DFT results

1. orthorhombic HfGe (Pnma, No. 62), (210) slab, slab: large: RPBE RPBE adsorption energy of OH -1.08 eV